Crystal	Space group	Functional	Remark	Result
La2Ir4GaSn3	P-4m2	GGA-PBEsol	-	unit cell volume 208.3 Å³; number of formula units Z 1
I5 K2 P1	I4mm	GGA-PBEsol	-	unit cell volume (16 atoms) 659.3 Å³
In4AlP2As3	R3m	PET-OMat-S (machine-learned potential)	-	unit-cell volume (hexagonal axes) 812.4 Å³; number of formula units Z 3
As2 Cs1 Fe1 Zn1	Pmma	r²SCAN	-	unit cell volume 499.6 Å³; number of formula units Z 4
Mo1 Pt1 Ti1	Cmmm	SevenNet-l3i5 (machine-learned potential)	doubtful: it relaxed to a cell whose proportions differ from the given one's by over 8%	unit cell volume 188.7 Å³; number of atoms in the cell 12
AsI3	R-3	HSE06+D3	-	unit cell volume (hexagonal axes) 855.8 Å³; number of formula units Z 6
La1 Ni4 Zn1	P-6m2	r²SCAN	-	cell volume (Z = 1) 87.24 Å³; volume per atom 14.54 Å³
ScYO3	R32	GGA-PBEsol	-	unit cell volume (hexagonal axes) 384.7 Å³; number of atoms in the cell 30